Formula & Symmetry & Theory & Result \\
\hline
In2Ga4AlN7 & Imm2 & r2SCAN & volume of the conventional unit cell (Z = 2) 345.1 Å³ \\
LaZrNi2Ge2 & #164 & HSE06 & unit cell volume 109.8 Å³; number of formula units Z 1 \\
Ba3Sr3In2Ir2O12 & R32 & r2SCAN & conventional cell volume (hexagonal axes) 992.6 Å³; number of formula units Z 3 \\
TiPdSn & #194 & r2SCAN & unit cell volume (Z = 2) 106.2 Å³ \\